Simulation summary

Formula; Symmetry; Case; Method; Remark; Result
YFe2Co; R-3m; -; DFT (r2SCAN); -; "n(Y 4d) per atom summed over filled states 2.4; EF-referenced center of mass of the occupied Y 4d partial DOS -2.19 eV; n(Fe 3d) per atom summed over filled states 6.7; EF-referenced center of mass of the occupied Fe 3d partial DOS -2.66 eV; n(Co 3d) per atom summed over filled states 7.8; EF-referenced center of mass of the occupied Co 3d partial DOS -2.53 eV"
RbNpS2; R-3m; -; r2SCAN+rVV10; -; magnetic moment per atom 1.00 Bohr magnetons per atom
Fe3In2O6; P-1; -; r2SCAN+U; -; magnetic moment per atom 0.00 Bohr magnetons per atom
RaCo2N2; I4/mcm; -; DFT (r2SCAN); -; "n(Co 3d) per atom summed over filled states 7.6; EF-referenced center of mass of the occupied Co 3d partial DOS -2.30 eV; n(N 2p) per atom summed over filled states 4.3; EF-referenced center of mass of the occupied N 2p partial DOS -5.11 eV"
La8CoNi2; Pbcm; -; DFT (r2SCAN); -; atomic volume 29.6 Å^3/atom
Ta2TiSiC4(11-20) slab; P3m1; 6.5 Å film; HISS; doubtful: it includes the strain energy of another functional's geometry; surface energy σ 2.15 J m-2
Pa2MgSb2N2; C2/m; -; r2SCAN with spin–orbit coupling; -; "valence-band spin splitting Δv 0.00 meV; linear-in-k valence-band spin-splitting parameter 0.00 eV Å; spin-orbit-induced spin splitting in the conduction band 0.00 meV; coefficient α of the linear-in-k spin splitting in the conduction band 0.00 eV Å"
PdSbO4; Cmmm; -; DFT (r2SCAN); -; "unscreened plasma frequency 3.17 eV; root mean square (RMS) electron velocity on the Fermi surface 4.88 ×10⁵ m/s; ρ0λ product 24.6 ×10⁻¹⁶ Ω m²; minimum plasma frequency 1.85 eV; largest principal value of ωp 4.47 eV; ρ0λ along the best axis 13.6 ×10⁻¹⁶ Ω m²"